Calculated properties

crystal	space group	functional	ρλ along the worst axis [×10⁻¹⁶ Ω m²]	transport spin polarization [%]
FePdIrO₆	P3̄1c, No. 163	r²SCAN+U	57.8	97